Computed values

crystal  space group  case  method  remark  result
Sn$_2$PbSi  P3m1  P = 3 GPa  PET-MAD-S 1.6 (machine-learned potential)  -  volume 30.9 Å³/atom
Y$_2$Pt$_4$InAl  P-3m1  -  r2SCAN  -  mean Bader basin volume (Y) 14.3 Å³; mean Bader basin volume (Pt) 25.3 Å³; mean Bader basin volume (In) 17.2 Å³; mean Bader basin volume (Al) 8.5 Å³
ScNbO$_4$  C2/c  -  r2SCAN  -  hydrostatic bulk modulus 157 GPa
GeV2O4F2  Pnma  -  r2SCAN+U shifted to the HSE06 gap  -  refractive index at 589 nm (along a) 1.89; refractive index at 589 nm (along b) 1.90; refractive index at 589 nm (along c) 1.88
epsilon carbide (Fe$_3$C)  -  neutral interstitial carbon, simulation box of 24 atoms  N12  -  density of states within about 0.4 eV of the Fermi level 0.891 states/eV per atom; spin polarisation near the Fermi level -39.78 %; net spin moment of the cell 32.16 μB; largest spin moment on one atom 1.942 μB
Ba$_2$AuAl$_7$  P-4m2  -  PBEsol  without LO-TO splitting  top optical phonon 336 cm-1
8-MnP4  C2/c  -  r2SCAN  -  bulk modulus 143 GPa
PdInF$_6$  P-1  +2.4% strain along [100], no Poisson relaxation  r2SCAN  doubtful: the average over energy may be far from the value at the Fermi level itself, and can even change the other way  density of states within about 0.2 eV of the Fermi level 0.574 states/eV per atom
NaIr$_2$Ga$_2$  P4/mbm  -  r2SCAN  -  states at Fermi level with spin-orbit coupling 0.25 per eV per atom
C$_{12}$H$_{28}$O$_4$P$_2$PtS$_4$  P-1  -  r2SCAN+rVV10  -  energy above hull 72 meV/atom; cohesive energy 4.20 eV/atom; density 1.96 g/cm³; formation energy with spin-orbit coupling -0.382 eV/atom
face-centered cubic Au(110) deposited on tetragonal CdAs$_2$(110)  -  -  r2SCAN+rVV10  -  shortest distance across 2.45 Å; interface dipole 1.15 eV
V$_6$IrAu  Pm-3  -  r2SCAN  -  sizes of spin moments (with spin-orbit coupling, V) 0.45 μB
Ag$_3$SnF$_7$  Cm  -  r2SCAN+rVV10  -  calculated smallest direct gap 1.266 eV
SbBO3  Cc  -  r2SCAN+rVV10  -  mean electron mass 1.30 m_e
Rb2CdPb  Cmcm  (100) surface  r2SCAN+rVV10  -  surface energy 0.26 J/m2
LaAu$_2$Al  R-3m  -  r2SCAN  -  volume 22.7 Å³/atom
AgBO$_2$  I-42d  -  rev-vdW-DF2  -  lowest optical phonon at the zone centre (negative if imaginary) 106.9 cm⁻¹; mean lattice thermal conductivity at 300 K 8.122 W/(m K); lattice thermal conductivity across the c axis at 300 K 8.201 W/(m K); lattice thermal conductivity along the c axis at 300 K 7.965 W/(m K); mean lattice thermal conductivity at 300 K with a single isotope of each element 8.209 W/(m K)
Fe$_2$Rh  P-3m1  -  r2SCAN  -  unscreened plasma energy of free electrons 4.64 eV; least unscreened plasma energy over polarisations 4.51 eV; plasmonic quality −ε1/ε2 at 633 nm 0.08; sunlight absorbed by an opaque piece 39 %; daylight through a 10 nm film 21 %; width of hyperbolic range 0.00 eV
Pd$_3$Ag$_2$  P4/mmm  +1% isotropic strain within the (001) plane  LDA  -  calculated band gap 0.00 eV
Rb$_2$U$_2$SnSe$_6$  C2/m  -  r2SCAN+rVV10  -  energy of formation -1.37 eV/atom
Ba$_{12}$Au$_6$Sn  Im-3  -  r2SCAN  -  energy of formation -0.61 eV/atom
olivine-type LiInSiO$_4$  -  -  r2SCAN shifted to the HSE06 gap  -  refractive index at 589 nm (along a) 1.75; refractive index at 589 nm (along b) 1.74; refractive index at 589 nm (along c) 1.74
La$_2$Fe$_3$B$_5$  C2  -  r2SCAN  -  largest spin moment within a sphere 1.79 μB
Li3Cu4Al2  P-3m1  -  r2SCAN  -  net moment 0.00 μB/atom
Ba$_2$AlCr$_2$F$_{11}$  P3$_2$  -  HSE06  -  calculated least direct gap 4.79 eV
Y$_3$GaN  Pm-3m  -  r2SCAN  -  electron phonon coupling lambda 0.24; three lowest branches share of lambda 20 %; superconducting temperature 0.00 K; superconducting temperature anisotropic 0.00 K; Sommerfeld coefficient with phonon enhancement 5.4 mJ/(K² mol of formula units); states of both spins at Fermi level 0.37 per eV per atom
Ti(SeO$_3$)$_2$  P2$_1$/c  titanium-site aluminum, defect formation energy minimized over growth conditions  r2SCAN with HSE06 band edges  -  formation energy with Fermi level at valence band top (charge +1) 1.15 eV; formation energy with Fermi level at valence band top (charge -1) 2.25 eV
Bi2ZnPdO6  R3  -  HSE06  -  calculated band gap 1.78 eV
MgZn2(AsO4)2  P21/c  F on O's site, site 4e at 0.28 0.64 0.46  HSE06  -  transition level above valence band (+1/-1) 3.60 eV; transition level below conduction band (+1/-1) 1.29 eV
Sc2AlGe2  Immm  -  r2SCAN  -  quadrupole coupling size (Al) 6.47 MHz; highest NQR line (Al) 1.75 MHz; field gradient Vzz (Ge) 10.0 ×10²¹ V/m²; field gradient's asymmetry (Ge) 0.60; quadrupole coupling size (Ge) 47.6 MHz; highest NQR line (Ge) 7.69 MHz
(11-20)-oriented Ru$_3$Ir$_2$Ni surface  P3m1  d$_{slab}$ = 6.7 Å  r2SCAN  -  work function 4.62 eV
Zr3Co2Ru  Cmmm  -  r2SCAN  -  electrons per atom (filled shells, Zr 4d) 3.1; band centre from the Fermi level (filled shells, Zr 4d) -2.48 eV; electrons per atom (filled shells, Co 3d) 7.8; band centre from the Fermi level (filled shells, Co 3d) -2.38 eV; electrons per atom (filled shells, Ru 4d) 7.4; band centre from the Fermi level (filled shells, Ru 4d) -2.70 eV